Calculated properties

Q: What does r2SCAN+rVV10 give for BeGeSb₂ in I4̄2d?
A: The (s11 + s12) at T = 0 K is 9.12 1/TPa, the elastic compliance constant s13 at T = 0 K is -3.48 1/TPa and the elastic compliance constant s33 at T = 0 K is 12.7 1/TPa.

Q: What does r2SCAN+rVV10 give for 2H β-GaSe?
A: The (s11 + s12) at T = 0 K is 8.02 1/TPa, the elastic compliance constant s13 at T = 0 K is -2.21 1/TPa and the elastic compliance constant s33 at T = 0 K is 31.2 1/TPa.

Q: What does r²SCAN give for orthorhombic FeB₄?
A: The elastic compliance constant s11 at T = 0 K is 2.74 1/TPa, the elastic compliance constant s22 at T = 0 K is 1.35 1/TPa, the elastic compliance constant s33 at T = 0 K is 2.47 1/TPa, the elastic compliance constant s12 at T = 0 K is -0.30 1/TPa, the elastic compliance constant s13 at T = 0 K is -0.78 1/TPa and the elastic compliance constant s23 at T = 0 K is -0.30 1/TPa.